Simulation summary

* InCd3 in Pm-3m: GGA-PBEsol DOS near EF (about ±0.2 eV) 0.323 states/eV per atom, Fermi velocity averaged over the Fermi surface 13.76 10⁵ m/s, Drude ħω_p (rms average over x, y and z) 9.508 eV, ρ × λ (directional average) 8.325 10⁻¹⁶ Ω m²